First-principles data

Crystal & Symmetry & Functional & Conventional cell volume (160 atoms) [Å³] \\
\hline
GaSi3 & Cmce & r2SCAN & 3226 \\